Computed values

[r2SCAN] m-HfO2, In(Hf)–Ca(Hf) center: E(d = 4.54 Å) − E(nearest pair) for q = -3 (lowest found) = -0.08 eV